Calculated properties

* TiVC [I-42d]: r2SCAN unit cell volume 287.9 Å³, number of formula units Z 8, volume per atom 12.00 Å³